Simulation summary

formula & symmetry & system & theory & remark & result \\
\hline
CO₇SiY₂ & P1̄, triclinic & at a temperature of 300 K & DFT (r2SCAN) & - & 50% quantile of the κL-weighted phonon frequency distribution for a 100 nm grain size 86 cm^-1; 90% quantile of the κL-weighted phonon frequency distribution for a 100 nm grain size 236 cm^-1 \\
MgPb₄S₃Se₂ & I4/mmm, tetragonal & - & PET-OMAD-S (machine-learned potential) & without LO-TO splitting & highest phonon wavenumber at q = 0 (without LO–TO splitting) 314 cm^-1 \\